DFT results

We ran r2SCAN+rVV10 on Pt1 S8 Ti3 (space group R-3m) and found that its formation energy from the elements is -1.18 eV/atom.
We ran HSE06 on Mo2 N5 Rb3 (space group R-3c) and found that its formation energy from the elements is -0.34 eV/atom.
We ran r2SCAN+rVV10 shifted to the HSE06 gap on MnSb4S7 (space group C2/m) and found that its zero-frequency electronic refractive index is 3.69, its high-frequency dielectric constant is 13.6, its index of refraction at 589 nm is 4.14, its optical birefringence (λ → ∞) is 0.841, its 589 nm birefringence is 0.474 and its direct absorption onset at α = 1 μm⁻¹ is 1.27 eV.
We ran r2SCAN on Bi1 P2 Pd8 (space group C2/m) (remark: metallic, and in good metals electrons carry most of the heat) and found that its Pugh ratio (K/G) is 4.24, its longitudinal sound velocity is 4.30 km/s, its transverse sound velocity is 1.82 km/s, its vm is 2.06 km/s, its Debye temperature is 244 K and its κL,min is 0.70 W/(m K).
When O_i in Lu2 O5 Si1 (space group P21/c) (growth conditions most conducive to defect formation) is calculated with r2SCAN with HSE06 band edges (remark: further charges may be stable), the formation energy for EF in the middle of the band gap is 1.25 eV.
When ordered Sr0.5Ca0.5AuIn2 (space group Amm2) is calculated with r2SCAN, the real part ε1 of the complex permittivity for 633 nm light is -1.2 and the imaginary relative permittivity (2nk) at 633 nm is 21.
When the (111) surface of L12 HfPt3 (space group Pm-3m) is calculated with r2SCAN, the surface energy γ is 1.93 J/m2.
We ran TPSS on Ba2CaIn2Sb4 (space group C2/m) and found that its density of states within about 0.4 eV of the Fermi energy is 0.228 states/eV per atom.